First-principles data

Li2Fe2OSe3 (Pc) | r2SCAN | cell volume V: 308.8 Å³ | number of atoms in the cell: 16
FeCoRh2As4 (Cc) | PBEsol | cell volume V: 452.3 Å³ | number of formula units Z: 4 | volume per atom: 14.13 Å³